Computed values

- amorphous (HfO<sub>2</sub>)<sub>0.614</sub>(Al<sub>2</sub>O<sub>3</sub>)<sub>0.205</sub>(SiO<sub>2</sub>)<sub>0.181</sub>: r2SCAN+rVV10 (remark: a learned potential made the glass) optical dielectric constant 3.57, static relative permittivity 13.0
- AgAu<sub>6</sub>Pt [P4/mmm, no. 123]: DFT-r2SCAN lightness in the CIE L*a*b* color space 81, CIE a* 2, b* (CIELAB color) 5, chroma C* 6
- amorphous (MgO)<sub>0.55</sub>(SiO<sub>2</sub>)<sub>0.38</sub>(TiO<sub>2</sub>)<sub>0.07</sub>: a learned potential density (d) 2.800 g/cc, atomic density (N) 81.655 atoms/nm³, mean coordination number (CN) of cations 4.568
- O<sub>18</sub>Rh<sub>11</sub>V [P-3, no. 147]: r2SCAN+U enthalpy of formation -1.10 eV per atom